DFT results

Q: What does r²SCAN+rVV10 give for C3H6ClNO in P21/c, #14?
A: The incompressibility is 15 GPa.

Q: What does hybrid DFT (HSE06) give for TaNb2Mo5 in I4/mmm, #139?
A: The incompressibility is 253 GPa.

Q: What does DFT (r2SCAN) give for Mg2Si2As3P in C2, #5?
A: The incompressibility is 69 GPa.

Task: estimate the PET-OMAD-S (machine-learned potential) result for Pt2ZnSn4 in R-3m, #166.
Answer: incompressibility 91 GPa

Q: What does r²SCAN+U give for MgNi2F6 in P-31m, #162?
A: The incompressibility is 109 GPa.

Task: estimate the DFT (r2SCAN) result for CuMn2Se4 in Fd-3m, #227.
Answer: incompressibility 72 GPa

Task: estimate the DFT (r2SCAN) result for Gd9Bi5O5 in P4/n, #85.
Answer: incompressibility 75 GPa

Task: estimate the r²SCAN+rVV10 result for La3GaN in Pm-3m, #221.
Answer: incompressibility 72 GPa

Q: What does DFT (r2SCAN) give for K2NaAlAs2 in Ibam, #72?
A: The incompressibility is 25 GPa.

Q: What does r²SCAN+rVV10 give for Cu2Al2Te3S in C2, #5?
A: The incompressibility is 65 GPa.

Q: What does r²SCAN+U give for Ca5MnO6 in C2/m, #12?
A: The incompressibility is 122 GPa.

Task: estimate the DFT (r2SCAN) result for Mg2Pt9Ag in P4/mmm, #123.
Answer: incompressibility 210 GPa

Task: estimate the r²SCAN+rVV10 result for rock salt zirconium monoarsenide.
Answer: incompressibility 129 GPa

Task: estimate the DFT (r2SCAN) result for MoCr3H4 in P63/mmc, #194.
Answer: incompressibility 124 GPa

Q: What does optB88-vdW give for L12 scandium trialuminide in Pm-3m, #221?
A: The incompressibility is 84 GPa.
In the lab, ScAl3 (Pm-3m) shows a bulk modulus of 99 GPa (L1_2, 298 K).

Q: What does DFT (r2SCAN) give for HfZr2Ir2CuAl3 in Amm2?
A: The incompressibility is 164 GPa.